Simulation summary

La2O2S(0001) [P-3m1] grown on BaSnO3(100) [Pm-3m]
functional: r²SCAN+rVV10
interfacial work of separation: 1.41 J/m^2
minimum distance across the interface d_min: 2.02 Å
interface dipole (ID): -0.246 eV